First-principles data

## Ca$_{2}$MgSnCl$_{8}$ (P2/m)
r2SCAN+rVV10 results
unsigned quadrupole coupling constant (QCC) of Mg: 2.12 MHz
highest-frequency Mg NQR line: 0.612 MHz
principal component of the electric field gradient at the tin site: 3.78 ×10²¹ V/m²
η of the EFG at Sn: 0.26